ordered Sn0.125Ge0.625Si0.25 [Cmm2, orthorhombic], +1.5% biaxial strain in the (001) plane by DFT (PBEsol) => lowest optical phonon at the zone centre (negative if imaginary) 64.57 cm⁻¹
Ag2Al3 [P1, triclinic] by r2SCAN meta-GGA => absorption of a small sphere in water (400 to 700 nm) 9.4 μm²/μm³, absorption of a small sphere in water (700 to 1350 nm) 1.8 μm²/μm³
AgGa3As2Se2 [P-4m2, tetragonal] by HSE06 hybrid DFT => lowest optical phonon at the zone centre (negative if imaginary) 36.84 cm⁻¹
Cu2MgSnTe4 [I-42m, tetragonal], (001) surface plane by HSE06, as a correction to r2SCAN+rVV10 => surface ionisation energy by HSE06 5.11 eV, surface electron affinity by HSE06 4.18 eV